Calculated properties

Compound; Symmetry; System; Functional; Result
CaPb4Se5; I4/m; -; hybrid DFT (HSE06); "density 7.268 g/cm³; mean distance to the nearest neighbour 3.014 Å; lattice constant a 9.690 Å; lattice constant c 6.149 Å; mean distance from the Se site to its 6 nearest neighbours 3.068 Å"
Cd₃ZnS₂Te₂; P3m1; at 1.5 GPa; PET-MAD-S 1.6 (machine-learned potential); lowest optical phonon at the zone centre (negative if imaginary) 27.31 cm⁻¹